Computed values

Compound & Symmetry & experiment & Method & Remark & Bulk elastic modulus [GPa] \\
\hline
InPt3Y3Sb2 & Imm2 & - & r2SCAN & - & 101 \\
PdO2F2 & P-1 & - & SevenNet-0+D3(BJ) (machine-learned potential) & - & 39 \\
C11b CuZr2 & - & - & r2SCAN & - & 114 \\
GeAsP & P21 & - & r2SCAN+rVV10 & - & 34 \\
Mg3Al2Si3O12 & Ia-3d & bulk modulus = 172.8 GPa (pyrope, garnet, single crystal, 298 K, adiabatic) & HSE06 & - & 172 \\
Hf2GaN & R3m & - & MACE-MPA-0 (machine-learned potential) & - & 141 \\
Ba2SrTe3 & P-3m1 & - & r2SCAN+rVV10 & - & 34 \\
GaInSeS2 & Cmc21 & - & r2SCAN+rVV10 & - & 38 \\
AlMg8 & I4/mmm & - & r2SCAN & - & 43 \\
CaZn2Al2 & P4/mmm & - & MACE-MPA-0 (machine-learned potential) & - & 58 \\
In2Co2Sr & I4/mmm & - & BEEF-vdW & - & 67 \\
Pd9In2Bi & P4/mmm & - & r2SCAN & - & 155 \\
Pt2Sc2Li & Immm & - & r2SCAN & - & 115 \\
BaTeCl & C2/m & - & SevenNet-l3i5 (machine-learned potential) & doubtful: it relaxed to a cell whose proportions differ from the given one's by over 8% & 18 \\
Ga2Zr4CN & P-3m1 & - & r2SCAN & - & 144 \\
Ga3AlAg6Sr2 & P-6m2 & - & HSE06 & - & 61 \\